Simulation summary

Crystal	Symmetry	Case	Method	Result
CuRh0.5Al0.5O2	No. 166	random mixed crystal	r²SCAN	formation enthalpy -1.54 eV per atom
Al2SbAs	No. 115	(112) surface	r²SCAN	E_vac − E_VBM 5.26 eV
C15H9BrCl2O	No. 2	-	r2SCAN+rVV10	cell volume per atom 11.3 Å^3/atom
RbPbClF2	No. 63	-	r²SCAN	conduction-band effective mass along a 0.89 m_e; electron m* (∥ c) 1.3 m_e; electron effective mass along b 1.8 m_e
Ca3CdO4	No. 44	-	r²SCAN	G 32 GPa; Young's modulus (Y) 87 GPa
CsNaMg2As2	No. 99	-	r2SCAN+D4	lowest zone-centre optic mode frequency (negative when imaginary) 59.61 cm^-1; direction-averaged optical dielectric constant 6.208; isotropically averaged refractive index n(λ → ∞) 2.492
Ca2Fe7O11	C2/m	-	r2SCAN+U shifted to the HSE06 gap	computed excess of the optical onset over the energy gap 1.03 eV; photon energy at which the direct absorption coefficient reaches 10 μm⁻¹ 2.95 eV; optical absorption coefficient for vertical transitions at a wavelength of 589 nm 0.34 per μm; ideal solar cell efficiency for a 0.5 μm thick absorber with direct absorption only 7.0 %
Pd on CdZnTe2(001)	-	-	r²SCAN	interface energy 0.04 J/m²